{"compound": "PdMg2Sr", "space_group": "Cmcm", "method": "DFT (r2SCAN)", "magnetic moment [μB/atom]": 0.0}